Compound; Symmetry; Method; Result
Rb₃SrNp₂O₉; P3̄m1, #164; DFT (r2SCAN); density of states at the Fermi energy including spin-orbit interaction 0.74 per eV per atom
YAu11In; C2/m; DFT (r2SCAN); density of states at the Fermi energy including spin-orbit interaction 0.32 per eV per atom
BaMgBi₂; I4/mmm, #139; r2SCAN+rVV10; density of states at the Fermi energy including spin-orbit interaction 0.14 per eV per atom
Zr6ZnTe2; P-62m; DFT (r2SCAN); density of states at the Fermi energy including spin-orbit interaction 0.41 per eV per atom
Ca3Co4Sn4; I-43m; DFT (r2SCAN); density of states at the Fermi energy including spin-orbit interaction 0.80 per eV per atom
PtAu₂In₄; P1̄, #2; DFT (r2SCAN); density of states at the Fermi energy including spin-orbit interaction 0.38 per eV per atom
Sr3In4Sn4; Immm; DFT (r2SCAN); density of states at the Fermi energy including spin-orbit interaction 0.37 per eV per atom
Mn₄AuGeC₂; P6̄m2, #187; DFT (r2SCAN); density of states at the Fermi energy including spin-orbit interaction 0.45 per eV per atom
V₃CrPt₁₂; P4/mmm, #123; DFT (r2SCAN); "density of states at the Fermi energy including spin-orbit interaction 0.95 per eV per atom; E_coh with spin-orbit coupling 5.42 eV atom⁻¹"
TiRhPdSn; I4̄m2, #119; DFT (r2SCAN); density of states at the Fermi energy including spin-orbit interaction 0.29 per eV per atom
CaAu₆Sn₂; P4/mmm, #123; DFT (r2SCAN); density of states at the Fermi energy including spin-orbit interaction 0.30 per eV per atom
LaAu3Zn; Pnma; DFT (r2SCAN); density of states at the Fermi energy including spin-orbit interaction 0.45 per eV per atom